Simulation summary

Calculations on positive charge carriers (holes) in pyrochlore Tb<sub>2</sub>Ti<sub>2</sub>O<sub>7</sub> with r2SCAN + spin-orbit coupling yield a peak τ-scaled power factor σS²/τ at 300 K of 36 ×10¹⁰ W/(m K² s), a peak τ-scaled power factor σS²/τ at 600 K of 54 ×10¹⁰ W/(m K² s) and a peak τ-scaled power factor σS²/τ at 900 K of 53 ×10¹⁰ W/(m K² s).
Calculations on Sr<sub>3</sub>Al<sub>2</sub>Si<sub>3</sub> (Cmcm, #63) with r²SCAN yield a DOS at the Fermi level of 0.42 per eV per atom.
With r²SCAN, we obtain for LiZr<sub>5</sub>P<sub>6</sub> (C2/m, #12) an unscreened intraband plasma energy of 4.38 eV, a lowest principal unscreened plasma frequency of 4.05 eV, an energy of the lowest-lying plasmon of 18.47 eV, an opaque-surface solar absorptance α<sub>sol</sub> of 52 %, a daylight transmission at 10 nm thickness of 38 % and a hyperbolic bandwidth of 0.00 eV.
Calculations on the point defect Va<sub>In</sub> in In<sub>2</sub>Se<sub>2</sub>S (I4<sub>1</sub>md, #109) (under the most favorable growth conditions for the defect) with r2SCAN+rVV10 with HSE06 band edges (remark: further charges may be stable) yield a defect formation energy at mid-gap of 1.57 eV.
With r²SCAN, we obtain for ScGa<sub>2</sub> deposited on AlGaN<sub>2</sub>(10-10) an interfacial energy of 0.70 J/m2.
Calculations on LuGaNb<sub>2</sub>O<sub>8</sub> (Cm, #8) with HSE yield a computed bandgap of 4.86 eV.
With r2SCAN and r2SCAN+rVV10, we obtain for Sr<sub>5</sub>Sn<sub>2</sub>P<sub>6</sub> (Pbam, #55) a static dielectric constant of 15.6.
With r2SCAN with HSE06 band edges, we obtain for vanadium incorporated on the gallium sublattice in Bi<sub>3</sub>Ga<sub>5</sub>O<sub>12</sub> (Ia-3d, #230) (24d site (0.38, 0, 0.25), growth conditions most favorable to the defect) (remark: further charges may be stable) a ΔE<sub>f</sub>(q = +2) with the Fermi energy at the VBM of -3.27 eV and a ΔE<sub>f</sub>(q = 0) with the Fermi energy at the VBM of 1.88 eV.
Calculations on SmMoMnGe<sub>2</sub> (P4/nmm, #129) with r²SCAN (remark: 4f moments left out) yield a magnetization M of 0.00 Bohr magnetons per atom.
With r²SCAN, we obtain for Ti<sub>2</sub>PdCuGa<sub>2</sub> (P-6m2, #187) an average volume per atom of 14.9 A^3/atom.
With r2SCAN with HSE06 band edges, we obtain for the point defect Cl<sub>O</sub> in thortveitite (Sc<sub>2</sub>Si<sub>2</sub>O<sub>7</sub>) (2c lattice site at (0, 0, 0.5) in reduced coordinates) a spectral width of the emission at T = 300 K (h⁺ capture, initial q = 0) of 0.68 eV.
Calculations on BaAl4O7 (Pnma) with r²SCAN yield a bulk elastic modulus of 80 GPa.
Calculations on BaO7V2Zn (P21/c) with HSE yield a high-frequency relative permittivity of 3.54, a refr. index of 1.88, a refractive index anisotropy (Δn) of 0.118, a below-bandgap Fresnel reflectance of 0.093 and an electronic polarizability of 17.1 Å³ per formula unit.
With r²SCAN, we obtain for Tm<sub>3</sub>Pt<sub>2</sub>Ga<sub>9</sub> (Immm, #71) a C11 of 179 GPa, a C12 of 63.2 GPa, a C13 of 66.7 GPa, a C22 of 149 GPa, a C23 of 65.4 GPa and a C33 of 209 GPa.
Calculations on CaTiPt2Ga2 (P-3m1) with r²SCAN yield a Fermi-level density of states g(E<sub>F</sub>) in the presence of SOC of 0.54 per eV per atom.
With r2SCAN+rVV10, we obtain for C20H25NO4 (P1) a formation energy relative to the convex hull of 150 meV per atom, a cohesive energy (E<sub>coh</sub>) of 4.80 eV atom⁻¹ and a density ρ of 1.28 g/cm3.
With r2SCAN shifted to the HSE06 gap, we obtain for CsRb<sub>2</sub>OsO<sub>4</sub> (I-4m2, #119) a computed absorption threshold measured from the band-gap energy of 0.95 eV, a photon energy hν at the 10 per micron onset of direct absorption of 4.15 eV, a direct absorption coefficient at 589 nm of 0.29 per μm and a maximum theoretical PV efficiency for a 0.5-micrometer-thick absorber (direct absorption only) of 4.3 %.
With r2SCAN+rVV10, we obtain for a film of cubic Y<sub>2</sub>O<sub>3</sub>(110) on orthorhombic GdAlO<sub>3</sub>(001) an ideal work of separation of 2.06 J/m2, a minimum interfacial distance of 2.17 Å and a dipole-induced potential shift at the interface of -2.11 eV.
With HSE, we obtain for Li<sub>3</sub>ReO<sub>4</sub> (P2/c, #13) a computed bandgap of 1.09 eV.
Calculations on Ca2Pd3AuGa4 (C222) with GGA-PBEsol (remark: doubtful: the k-mesh, or the interpolation on it, may be too coarse) yield a lattice constant a of 6.055 Å, a cell length b of 6.079 Å and a lattice parameter c of 10.25 Å.
With r2SCAN+rVV10, we obtain for Sb<sub>3</sub>Te<sub>2</sub>S<sub>2</sub> (C2/m, #12) an average volume per atom of 29.6 A^3/atom.
Calculations on SrZn<sub>2</sub>Al<sub>5</sub> (Immm, #71) with r²SCAN yield a plasma energy of 4.35 eV, a Fermi velocity v<sub>F</sub> (rms) of 7.92 ×10⁵ m/s, an interconnect figure of merit ρλ of 22.2 ×10⁻¹⁶ Ω m², a smallest principal plasma frequency of 3.05 eV, a largest principal plasma frequency of 5.76 eV and a resistivity scaling figure of merit ρλ for the best axis of 13.2 ×10⁻¹⁶ Ω m².
With r2SCAN+rVV10, we obtain for ordered Cs<sub>2</sub>Rb<sub>0.5</sub>Na<sub>0.5</sub>As (P-6m2, #187) a principal component of the electric field gradient at the rubidium site of 11.5 ×10²¹ V/m², a Rb quadrupolar asymmetry parameter η<sub>Q</sub> of 0.00, an abs(C<sub>Q</sub>) for Rb of 37.0 MHz, a highest nuclear quadrupole resonance frequency of rubidium of 18.5 MHz, a principal component of the electric field gradient at the sodium site of 1.51 ×10²¹ V/m² and a Na quadrupolar asymmetry parameter η<sub>Q</sub> of 0.00.
With r²SCAN, we obtain for FeCoAs<sub>4</sub> (P2/m, #10) a 3d orbital population per Fe atom (occupied states) of 7.0, an occupied Fe 3d band centre relative to E<sub>F</sub> of -1.75 eV, a 3d orbital population per Co atom (occupied states) of 7.9, an occupied Co 3d band centre relative to E<sub>F</sub> of -2.30 eV, a 4s orbital population per As atom (occupied states) of 1.7 and an occupied As 4s band centre relative to E<sub>F</sub> of -11.20 eV.